Simulation summary

r²SCAN with HSE06 band edges gives the Cd vacancy (V_Cd) in Ag4CdSi2S7 in Cc (remark: further charges may be stable) a no. of unpaired e⁻ (charge -1) of 1 and a no. of unpaired e⁻ (charge -2) of 0.00.

r²SCAN with HSE06 band edges gives the Pb vacancy (V_Pb) in tetragonal Pb3O4 (Wyckoff position 8h (0.15, 0.16, 0)) a no. of unpaired e⁻ (charge +1) of 1, a no. of unpaired e⁻ (charge 0) of 0.00 and a no. of unpaired e⁻ (charge -2) of 0.00.

r²SCAN with HSE06 band edges gives Pt incorporated on the Si sublattice (Pt_Si) in β-Si3N4 a no. of unpaired e⁻ (charge -4) of 0.00.

r²SCAN with HSE06 band edges predicts that As incorporated on the O sublattice (As_O) in HfO2 in Pca2_1 (4a (0.13, 0.43, 0.36)) (remark: further charges may be stable) has a no. of unpaired e⁻ (charge +3) of 0.00, a no. of unpaired e⁻ (charge +1) of 0.00, a no. of unpaired e⁻ (charge 0) of 1 and a no. of unpaired e⁻ (charge -1) of 0.00.

r²SCAN with HSE06 band edges predicts that Mg incorporated on the Al sublattice (Mg_Al) in ordered Ga0.25Al0.75N in Pm (1a (0.5, 0, 0.33)) (remark: further charges may be stable) has a no. of unpaired e⁻ (charge 0) of 1 and a no. of unpaired e⁻ (charge -1) of 0.00.

r²SCAN+rVV10 with HSE06 band edges predicts that As on Se's site in La4N2Se3 in C2/c (site 8f at 0.12 0.13 0.54) has a no. of unpaired e⁻ (charge +1) of 0.00, a no. of unpaired e⁻ (charge 0) of 1 and a no. of unpaired e⁻ (charge -1) of 0.00.

r²SCAN+rVV10 with HSE06 band edges predicts that the Ge vacancy (V_Ge) in Hg2GeO4 in Fddd (remark: further charges may be stable) has a no. of unpaired e⁻ (charge +3) of 1, a no. of unpaired e⁻ (charge +1) of 1, a no. of unpaired e⁻ (charge 0) of 0.00, a no. of unpaired e⁻ (charge -1) of 1 and a no. of unpaired e⁻ (charge -2) of 0.00.

r²SCAN with HSE06 band edges gives the Cu vacancy (V_Cu) in Cu2MgO4 in I4_1/a (remark: further charges may be stable) a no. of unpaired e⁻ (charge +3) of 0.00, a no. of unpaired e⁻ (charge +2) of 1 and a no. of unpaired e⁻ (charge -1) of 0.00.

r²SCAN with HSE06 band edges gives O incorporated on the P sublattice (O_P) in Li3P7 in P2_12_12_1 (4a (0.03, 0.93, 0.23)) a no. of unpaired e⁻ (charge +1) of 0.00, a no. of unpaired e⁻ (charge 0) of 1 and a no. of unpaired e⁻ (charge -1) of 0.00.

r²SCAN with HSE06 band edges gives Cd vacancy in CdBeSe2 in Pna21 a no. of unpaired e⁻ (charge -1) of 1 and a no. of unpaired e⁻ (charge -2) of 0.00.

r²SCAN with HSE06 band edges predicts that the Mo vacancy (V_Mo) in Bi10Mo3O24 in C2 (Wyckoff site 4c, atomic coordinates 0.13, 0.96, 0.93) (remark: further charges may be stable; From another starting structure this defect rearranged the whole cell, so a lower form exists, its energies are upper limits, and its levels may be wrong) has a no. of unpaired e⁻ (charge +1) of 1, a no. of unpaired e⁻ (charge -1) of 1, a no. of unpaired e⁻ (charge -2) of 2, a no. of unpaired e⁻ (charge -3) of 1 and a no. of unpaired e⁻ (charge -6) of 0.00.

r²SCAN with HSE06 band edges predicts that Cl incorporated on the O sublattice (Cl_O) in wolframite-type InVO4 (Wyckoff site 4g, x = 0.25, y = 0.12, z = 0.61) (remark: further charges may be stable) has a no. of unpaired e⁻ (charge +1) of 0.00 and a no. of unpaired e⁻ (charge 0) of 1.